Simulation summary

| Formula | Symmetry | Theory | Mean interband ε2 from 800 to 2500 nm |
|---|---|---|---|
| tetragonal ordered ScPd₂Ga₀.₅Al₀.₅ | No. 123 | DFT (r2SCAN) | 23 |
| orthorhombic Ge₂LaSc | No. 62 | DFT (r2SCAN) | 23 |
| monoclinic Hf₄MoS | No. 12 | DFT (r2SCAN) | 27 |
| Mn2AlO6 | P-31m | r2SCAN+U | 6.1 |
| tetragonal Au₂CuZn | No. 123 | DFT (r2SCAN) | 19 |
| tetragonal Ba₂Pd₃Sb₄Sc | No. 115 | r2SCAN+rVV10 | 16 |
| monoclinic GeHf₂NiSi | No. 12 | DFT (r2SCAN) | 27 |
| tetragonal Cu₄Si₃Th | No. 123 | DFT (r2SCAN) | 23 |
| orthorhombic GeRhY | No. 63 | DFT (r2SCAN) | 25 |
| tetragonal AsMgPd₅ | No. 123 | DFT (r2SCAN) | 33 |
| tetragonal Co₄MgSn₆ | No. 121 | DFT (r2SCAN) | 15 |
| rhombohedral Mo₂N | No. 166 | DFT (r2SCAN) | 26 |
| monoclinic AuGaIrLa₂ | No. 11 | DFT (r2SCAN) | 40 |
| tetragonal Au₄CaCu₂ | No. 139 | DFT (r2SCAN) | 33 |